r²SCAN+rVV10 run on Tl3Pm2YSe6 (C2/m, no. 12) finished: nearest-neighbour Y–Se distance = 2.88 angstrom, nearest-neighbour Pm–Se distance = 2.94 angstrom, nearest-neighbour Tl–Se distance = 3.28 angstrom
r2SCAN run on AgInGaSn (Pmm2) finished: electron occupation of the 5p subshell per tin atom = 2.4, DOS-weighted average of E − EF over occupied Sn 5p states = -3.25 eV